First-principles data

crystal & space group & method & remark & DOS within ~0.2 eV of E$_F$ [states/eV per atom] \\
\hline
Sn$_2$CuAu$_3$ & Immm & PBEsol & doubtful: it relaxed to a cell whose proportions differ from the given one's by over 8% & 0.342 \\